{"compound": "Al₅CuTe₈", "space_group": "F-43m, No. 216", "method": "r²SCAN+rVV10", "electric field gradient (EFG) V_zz at copper nuclei [×10²¹ V/m²]": 0.00}
{"compound": "Mn4Zn5", "space_group": "I4/mmm", "method": "r²SCAN", "electric field gradient (EFG) V_zz at manganese nuclei [×10²¹ V/m²]": 1.47, "asymmetry parameter of the electric field gradient at Mn": 0.37, "modulus of the manganese nuclear quadrupole coupling e²Qq/h [MHz]": 11.8, "highest NQR transition frequency for Mn [MHz]": 3.44}
{"compound": "Ac₂O₆RhZn", "space_group": "P2₁/c, No. 14", "method": "r²SCAN", "electric field gradient (EFG) V_zz at actinium nuclei [×10²¹ V/m²]": -22.1, "asymmetry parameter of the electric field gradient at Ac": 0.02}
{"compound": "Cu2O2F", "space_group": "I4/mmm", "method": "r²SCAN", "electric field gradient (EFG) V_zz at copper nuclei [×10²¹ V/m²]": -6.63, "asymmetry parameter of the electric field gradient at Cu": 0.05, "modulus of the copper nuclear quadrupole coupling e²Qq/h [MHz]": 35.2, "highest NQR transition frequency for Cu [MHz]": 17.6, "electric field gradient (EFG) V_zz at oxygen nuclei [×10²¹ V/m²]": -5.91, "asymmetry parameter of the electric field gradient at O": 0.12}
{"compound": "H₄Na₂Pd", "space_group": "I4/mmm, No. 139", "method": "r²SCAN", "electric field gradient (EFG) V_zz at sodium nuclei [×10²¹ V/m²]": -0.29, "asymmetry parameter of the electric field gradient at Na": 0.00, "modulus of the sodium nuclear quadrupole coupling e²Qq/h [MHz]": 0.737, "highest NQR transition frequency for Na [MHz]": 0.369, "electric field gradient (EFG) V_zz at hydrogen nuclei [×10²¹ V/m²]": 0.94, "asymmetry parameter of the electric field gradient at H": 0.01}
{"compound": "AlCa₂Rh₄Si₃", "space_group": "P-4m2, No. 115", "method": "r²SCAN", "electric field gradient (EFG) V_zz at calcium nuclei [×10²¹ V/m²]": 1.05, "asymmetry parameter of the electric field gradient at Ca": 0.20, "modulus of the calcium nuclear quadrupole coupling e²Qq/h [MHz]": 1.03, "highest NQR transition frequency for Ca [MHz]": 0.220, "electric field gradient (EFG) V_zz at aluminum nuclei [×10²¹ V/m²]": -0.62, "asymmetry parameter of the electric field gradient at Al": 0.00}
{"compound": "Ba2Ni3Ga5", "space_group": "Ibam", "method": "r²SCAN", "electric field gradient (EFG) V_zz at barium nuclei [×10²¹ V/m²]": -5.47, "asymmetry parameter of the electric field gradient at Ba": 0.41, "modulus of the barium nuclear quadrupole coupling e²Qq/h [MHz]": 31.2, "highest NQR transition frequency for Ba [MHz]": 16.0}
{"compound": "Br₈LaPb₂Rb", "space_group": "P2/m, No. 10", "method": "r²SCAN+rVV10", "electric field gradient (EFG) V_zz at rubidium nuclei [×10²¹ V/m²]": 1.24, "asymmetry parameter of the electric field gradient at Rb": 0.43, "modulus of the rubidium nuclear quadrupole coupling e²Qq/h [MHz]": 3.99, "highest NQR transition frequency for Rb [MHz]": 2.06, "electric field gradient (EFG) V_zz at lead nuclei [×10²¹ V/m²]": -7.97, "asymmetry parameter of the electric field gradient at Pb": 0.85}
{"compound": "TlFePaO5", "space_group": "P-1", "method": "r²SCAN+U", "electric field gradient (EFG) V_zz at thallium nuclei [×10²¹ V/m²]": 18.8, "asymmetry parameter of the electric field gradient at Tl": 0.68, "electric field gradient (EFG) V_zz at iron nuclei [×10²¹ V/m²]": -3.08, "asymmetry parameter of the electric field gradient at Fe": 0.37}
{"compound": "RhZn₃", "space_group": "I4/mmm, No. 139", "method": "r²SCAN", "electric field gradient (EFG) V_zz at rhodium nuclei [×10²¹ V/m²]": -4.05, "asymmetry parameter of the electric field gradient at Rh": 0.00}
{"compound": "Y2Cu3AgAl4", "space_group": "P-4m2", "method": "r²SCAN", "electric field gradient (EFG) V_zz at yttrium nuclei [×10²¹ V/m²]": 3.25, "asymmetry parameter of the electric field gradient at Y": 0.01, "electric field gradient (EFG) V_zz at silver nuclei [×10²¹ V/m²]": -3.46, "asymmetry parameter of the electric field gradient at Ag": 0.00}
{"compound": "MgCu4Al3", "space_group": "P4/mmm", "method": "r²SCAN", "electric field gradient (EFG) V_zz at magnesium nuclei [×10²¹ V/m²]": -0.09, "asymmetry parameter of the electric field gradient at Mg": 0.00, "modulus of the magnesium nuclear quadrupole coupling e²Qq/h [MHz]": 0.426, "highest NQR transition frequency for Mg [MHz]": 0.128, "electric field gradient (EFG) V_zz at copper nuclei [×10²¹ V/m²]": -0.43, "asymmetry parameter of the electric field gradient at Cu": 0.21}
{"compound": "In₁₀S₁₄Sn", "space_group": "Pm, No. 6", "method": "r²SCAN", "electric field gradient (EFG) V_zz at tin nuclei [×10²¹ V/m²]": -6.04, "asymmetry parameter of the electric field gradient at Sn": 0.53}
{"compound": "CaI₁₂La₆Os", "space_group": "R-3, No. 148", "method": "r²SCAN+rVV10", "electric field gradient (EFG) V_zz at calcium nuclei [×10²¹ V/m²]": 0.16, "asymmetry parameter of the electric field gradient at Ca": 0.00, "modulus of the calcium nuclear quadrupole coupling e²Qq/h [MHz]": 0.155, "highest NQR transition frequency for Ca [MHz]": 0.033, "electric field gradient (EFG) V_zz at lanthanum nuclei [×10²¹ V/m²]": -4.19, "asymmetry parameter of the electric field gradient at La": 0.44}
{"compound": "Al₄Mn₅V", "space_group": "P4/mmm, No. 123", "method": "r²SCAN", "electric field gradient (EFG) V_zz at vanadium nuclei [×10²¹ V/m²]": 1.61, "asymmetry parameter of the electric field gradient at V": 0.00, "modulus of the vanadium nuclear quadrupole coupling e²Qq/h [MHz]": 2.02, "highest NQR transition frequency for V [MHz]": 0.433}
{"compound": "PPd₂Pt₄Y₂", "space_group": "I4/mmm, No. 139", "method": "r²SCAN", "electric field gradient (EFG) V_zz at yttrium nuclei [×10²¹ V/m²]": -2.38, "asymmetry parameter of the electric field gradient at Y": 0.00, "electric field gradient (EFG) V_zz at phosphorus nuclei [×10²¹ V/m²]": 0.10, "asymmetry parameter of the electric field gradient at P": 0.00}
{"compound": "LaNi₁₀Y", "space_group": "Pmmm, No. 47", "method": "r²SCAN", "electric field gradient (EFG) V_zz at lanthanum nuclei [×10²¹ V/m²]": 6.70, "asymmetry parameter of the electric field gradient at La": 0.06, "modulus of the lanthanum nuclear quadrupole coupling e²Qq/h [MHz]": 33.4, "highest NQR transition frequency for La [MHz]": 7.15, "electric field gradient (EFG) V_zz at yttrium nuclei [×10²¹ V/m²]": 6.79, "asymmetry parameter of the electric field gradient at Y": 0.06}
{"compound": "Br₂CoF₂Tl₂", "space_group": "C2/m, No. 12", "method": "r²SCAN+U+rVV10", "electric field gradient (EFG) V_zz at thallium nuclei [×10²¹ V/m²]": -3.07, "asymmetry parameter of the electric field gradient at Tl": 0.88, "electric field gradient (EFG) V_zz at cobalt nuclei [×10²¹ V/m²]": 8.41, "asymmetry parameter of the electric field gradient at Co": 0.86, "modulus of the cobalt nuclear quadrupole coupling e²Qq/h [MHz]": 85.4, "highest NQR transition frequency for Co [MHz]": 16.8}
{"compound": "Ca₂Cu₂Ge", "space_group": "C2/c, No. 15", "method": "r²SCAN", "electric field gradient (EFG) V_zz at calcium nuclei [×10²¹ V/m²]": 1.68, "asymmetry parameter of the electric field gradient at Ca": 0.76, "modulus of the calcium nuclear quadrupole coupling e²Qq/h [MHz]": 1.66, "highest NQR transition frequency for Ca [MHz]": 0.334, "electric field gradient (EFG) V_zz at copper nuclei [×10²¹ V/m²]": 8.97, "asymmetry parameter of the electric field gradient at Cu": 0.07}
{"compound": "AlNb₄Ru₅", "space_group": "P4/mmm, No. 123", "method": "r²SCAN", "electric field gradient (EFG) V_zz at aluminum nuclei [×10²¹ V/m²]": -1.01, "asymmetry parameter of the electric field gradient at Al": 0.00, "modulus of the aluminum nuclear quadrupole coupling e²Qq/h [MHz]": 3.59, "highest NQR transition frequency for Al [MHz]": 1.08}
{"compound": "Cl₄CuLiRb₂", "space_group": "Fddd, No. 70", "method": "r²SCAN+rVV10", "electric field gradient (EFG) V_zz at rubidium nuclei [×10²¹ V/m²]": -2.40, "asymmetry parameter of the electric field gradient at Rb": 0.66, "modulus of the rubidium nuclear quadrupole coupling e²Qq/h [MHz]": 7.74, "highest NQR transition frequency for Rb [MHz]": 4.14, "electric field gradient (EFG) V_zz at lithium nuclei [×10²¹ V/m²]": -0.009, "asymmetry parameter of the electric field gradient at Li": 0.25}
{"compound": "F₆HfRa", "space_group": "R-3m, No. 166", "method": "r²SCAN", "electric field gradient (EFG) V_zz at radium nuclei [×10²¹ V/m²]": 20.9, "asymmetry parameter of the electric field gradient at Ra": 0.00, "electric field gradient (EFG) V_zz at hafnium nuclei [×10²¹ V/m²]": -13.6, "asymmetry parameter of the electric field gradient at Hf": 0.00, "modulus of the hafnium nuclear quadrupole coupling e²Qq/h [MHz]": 1109, "highest NQR transition frequency for Hf [MHz]": 238}
{"compound": "Au₂MoPd₅", "space_group": "I4/mmm, No. 139", "method": "r²SCAN", "electric field gradient (EFG) V_zz at molybdenum nuclei [×10²¹ V/m²]": -1.91, "asymmetry parameter of the electric field gradient at Mo": 0.12, "modulus of the molybdenum nuclear quadrupole coupling e²Qq/h [MHz]": 1.02, "highest NQR transition frequency for Mo [MHz]": 0.305}
{"compound": "MnO₉Sr₃Ti₂", "space_group": "P-3m1, No. 164", "method": "r²SCAN+U", "electric field gradient (EFG) V_zz at manganese nuclei [×10²¹ V/m²]": 0.057, "asymmetry parameter of the electric field gradient at Mn": 0.62, "modulus of the manganese nuclear quadrupole coupling e²Qq/h [MHz]": 0.456, "highest NQR transition frequency for Mn [MHz]": 0.129, "electric field gradient (EFG) V_zz at titanium nuclei [×10²¹ V/m²]": -0.08, "asymmetry parameter of the electric field gradient at Ti": 0.03}
{"compound": "C₁₂H₁₂CdI₂N₂", "space_group": "C2/c, No. 15", "method": "r²SCAN+rVV10", "electric field gradient (EFG) V_zz at nitrogen nuclei [×10²¹ V/m²]": -7.39, "asymmetry parameter of the electric field gradient at N": 0.14, "modulus of the nitrogen nuclear quadrupole coupling e²Qq/h [MHz]": 3.65, "highest NQR transition frequency for N [MHz]": 2.87, "electric field gradient (EFG) V_zz at cadmium nuclei [×10²¹ V/m²]": 12.0, "asymmetry parameter of the electric field gradient at Cd": 0.43}
{"compound": "Ag₄O₄Si", "space_group": "P4₂/n, No. 86", "method": "r²SCAN", "electric field gradient (EFG) V_zz at silver nuclei [×10²¹ V/m²]": -15.8, "asymmetry parameter of the electric field gradient at Ag": 0.56, "electric field gradient (EFG) V_zz at silicon nuclei [×10²¹ V/m²]": 0.56, "asymmetry parameter of the electric field gradient at Si": 0.00, "electric field gradient (EFG) V_zz at oxygen nuclei [×10²¹ V/m²]": 5.37, "asymmetry parameter of the electric field gradient at O": 0.73}
{"compound": "MoPtRhRu", "space_group": "Pmmm, No. 47", "method": "r²SCAN", "electric field gradient (EFG) V_zz at rhodium nuclei [×10²¹ V/m²]": 1.94}
{"compound": "Co₈HfNb₃", "space_group": "P3m1, No. 156", "method": "r²SCAN", "electric field gradient (EFG) V_zz at hafnium nuclei [×10²¹ V/m²]": 1.05, "asymmetry parameter of the electric field gradient at Hf": 0.00, "modulus of the hafnium nuclear quadrupole coupling e²Qq/h [MHz]": 85.8, "highest NQR transition frequency for Hf [MHz]": 18.4}
{"compound": "Y5Fe2", "space_group": "C2/c", "method": "r²SCAN", "electric field gradient (EFG) V_zz at iron nuclei [×10²¹ V/m²]": -2.47, "asymmetry parameter of the electric field gradient at Fe": 0.76}
{"compound": "Ga₂In₂Sn", "space_group": "C2/m, No. 12", "method": "r²SCAN", "electric field gradient (EFG) V_zz at tin nuclei [×10²¹ V/m²]": -7.54, "asymmetry parameter of the electric field gradient at Sn": 0.33}
{"compound": "ordered CaSe₀.₂₅S₀.₇₅", "space_group": "P2/c, No. 13", "method": "r²SCAN", "electric field gradient (EFG) V_zz at selenium nuclei [×10²¹ V/m²]": 0.58, "asymmetry parameter of the electric field gradient at Se": 0.72}
{"compound": "V2RuIr", "space_group": "P21/m", "method": "r²SCAN", "electric field gradient (EFG) V_zz at ruthenium nuclei [×10²¹ V/m²]": 3.27, "modulus of the ruthenium nuclear quadrupole coupling e²Qq/h [MHz]": 36.4, "highest NQR transition frequency for Ru [MHz]": 10.5}